Simulation summary

* ordered Rb0.5Li0.5LaSe2 [Cmcm], T/K = 600: r2SCAN+rVV10 median free path (heat carriers) 11 nm, median speed (heat carriers) 1.7 km/s, median lifetime (heat carriers) 5.3 ps
* Ag2CdSiSe2S2 [Fmm2]: DFT (r2SCAN) highest phonon frequency 498 cm-1, highest longitudinal phonon frequency at gamma 498 cm-1, mean phonon frequency 176 cm-1, Debye temperature of the mean phonon frequency 337 K, widest phonon gap 73 cm-1, zero point energy 32.6 meV/atom
* Zr2PtGe2 [P4/mbm]: DFT (r2SCAN) reflectance (450 nm) 46 %, reflectance (550 nm) 47 %, reflectance (633 nm) 48 %, reflectance (650 nm) 48 %
* ordered CaSe0.8S0.2 [Immm]: r2SCAN+rVV10 and r2SCAN hole Frohlich coupling 1.65, hole polaron binding 59 meV, hole polaron mass 0.82 m_e, mean longitudinal polar phonon 35 meV